First-principles data

Formula & Symmetry & Method & Remark & Result \\
\hline
AgSi4 & Fmmm & PET-OMAD-S (machine-learned potential) & - & unit cell volume 347.4 Å³; number of atoms in the cell 20 \\
Hf2CuH2 & I4/mmm & DFT-r2SCAN & - & volume of the unit cell 119.3 Å³; number of atoms in the cell 10; volume per atom 11.93 Å³ \\
Ru3Be & P4/mmm & DFT-r2SCAN & - & conventional cell volume 48.20 Å³; number of formula units Z 1 \\
VMo3B4 & Pm & DFT-r2SCAN & - & volume of the unit cell (Z = 1) 80.12 Å³ \\
TaV3C4 & Pm-3m & PET-OMAD-S (machine-learned potential) & - & unit-cell volume (Z = 1) 75.29 Å³ \\
Sc4N3 & I4/mmm & DFT-r2SCAN & - & cell volume V (14 atoms) 183.7 Å³ \\
Al2AsBi & R3m & PET-OMat-S (machine-learned potential) & - & unit-cell volume (hexagonal axes) 339.3 Å³; number of formula units Z 3; volume per atom 28.28 Å³ \\
TlCu3O4 & Fm-3m & r²SCAN+rVV10 & - & cell volume V 788.5 Å³; number of formula units Z 8 \\
CuAgMnSnSe4 & I-4 & PET-OMat-S (machine-learned potential) & - & unit-cell volume 412.6 Å³; number of formula units Z 2; volume per atom 25.78 Å³ \\
Co2Cu5Ni5 & C2/m & EAM (force field) & - & unit-cell volume (Z = 2) 271.2 Å³ \\
PdPtS2 & Pmmm & PET-OMat-S (machine-learned potential) & - & conventional cell volume (Z = 1) 76.80 Å³; volume per atom 19.20 Å³ \\
Co5NiGe4 & Pm & DFT-HSE06 & doubtful & volume of the conventional unit cell 136.6 Å³; number of formula units Z 1; volume per atom 13.66 Å³ \\
Ho9CSb5O4 & P4/n & DFT-r2SCAN & - & conventional cell volume 861.5 Å³; number of formula units Z 2; volume per atom 22.67 Å³ \\
Sc2SnSe4 & Fd-3m & r²SCAN+rVV10 & - & unit cell volume (Z = 8) 1523 Å³; volume per atom 27.20 Å³ \\
Ba2IrScO6 & I4/mmm & MACE-MPA-0 (machine-learned potential) & - & conventional cell volume (Z = 2) 279.3 Å³ \\
CaCu2P4 & I4/mmm & DFT-r2SCAN & - & conventional cell volume (14 atoms) 250.4 Å³ \\
chalcopyrite ZnSiN2 & - & DFT-r2SCAN & - & unit-cell volume (Z = 4) 163.7 Å³; volume per atom 10.23 Å³ \\
Sc2Ir5AlB2 & P4/mbm & DFT-r2SCAN & - & unit cell volume 265.0 Å³; number of atoms in the cell 20 \\
PdSnBr6 & R3 & rev-vdW-DF2 & - & cell volume V (hexagonal axes, Z = 3) 730.6 Å³; volume per atom 30.44 Å³ \\
Sr2SiS4 & P21/m & r²SCAN+rVV10 & - & unit cell volume 337.7 Å³; number of formula units Z 2 \\
SrCd2As2 & P-3m1 & DFT (LDA) & - & volume of the unit cell (Z = 1) 119.5 Å³ \\
YZr2P3 & Immm & DFT-r2SCAN & - & unit cell volume (12 atoms) 236.9 Å³ \\
brookite TiO2 & Pbca & MACE-MPA-0 (machine-learned potential) & - & cell volume V (Z = 8) 265.8 Å³; volume per atom 11.07 Å³ \\
Mo2PtP & C2/m & DFT-r2SCAN & - & volume of the unit cell (Z = 8) 464.3 Å³; volume per atom 14.51 Å³ \\
InGa2P2Sb & P3m1 & DFT-PBE & - & cell volume 154.7 Å³; number of atoms in the cell 6 \\
HfZr2Ni9 & P4/mmm & DFT-r2SCAN & - & unit cell volume (Z = 1) 153.1 Å³; volume per atom 12.76 Å³ \\
Zn2Cd2S2TeSe & P4/mmm & DFT-r2SCAN & - & unit cell volume (8 atoms) 170.4 Å³ \\
HfWMo2Te8 & C2 & r²SCAN+rVV10 & - & volume of the conventional unit cell (Z = 2) 642.0 Å³ \\
FeNiCu2 & I-4m2 & MACE-MPA-0 (machine-learned potential) & - & volume of the conventional unit cell (8 atoms) 93.95 Å³ \\
Ta3RuCd2 & P4/mmm & DFT (LDA) & - & volume of the conventional unit cell 102.8 Å³; number of atoms in the cell 6 \\
ordered MgSe0.25Te0.75 & P3m1 & PET-OMAD-S (machine-learned potential) & - & conventional cell volume 251.4 Å³; number of atoms in the cell 8 \\
Ge3Sn & P-4m2 & TPSS & - & conventional cell volume 106.6 Å³; number of formula units Z 1 \\